Computed values

| crystal | space group | theory | result |
|---|---|---|---|
| Cd2Ge3O8 | C2/m | r²SCAN | cell volume V 297.8 Å³; number of formula units Z 2 |
| tetragonal BaMg2P2 | I4/mmm | HSEsol | conventional cell volume 233.4 Å³; number of formula units Z 2 |
| trigonal Ti2SnZrS8 | P3m1 | r²SCAN+rVV10 | conventional cell volume 253.6 Å³; number of formula units Z 1 |
| cubic NiRhPdGa | F-43m | PBEsol | cell volume (Z = 4) 208.4 Å³; volume per atom 13.02 Å³ |
| monoclinic K2EuSiSe5 | P21/c | PBE0 | unit-cell volume 1059 Å³; number of atoms in the cell 36 |
| tetragonal NiPdSi4 | P4/mmm | r²SCAN+rVV10 | cell volume (6 atoms) 86.22 Å³ |
| trigonal CsBa6TiRu4O18 | P3m1 | r²SCAN+rVV10 | cell volume (30 atoms) 448.2 Å³ |
| rhombohedral K2Lu2MnO5 | R3m | r²SCAN | volume of the conventional unit cell (hexagonal axes, Z = 6) 885.0 Å³ |
| tetragonal MgGa2GeN4 | I-42m | r²SCAN | volume of the conventional unit cell (16 atoms) 184.5 Å³ |
| tetragonal YScP2O8 | I-4m2 | PBEsol | unit cell volume 268.5 Å³; number of atoms in the cell 24; volume per atom 11.19 Å³ |
| monoclinic Ta3AlSi5 | C2 | PBEsol | volume of the unit cell (18 atoms) 262.6 Å³ |
| monoclinic La2NiO5 | P21/c | r²SCAN+U | volume of the unit cell 396.2 Å³; number of atoms in the cell 32 |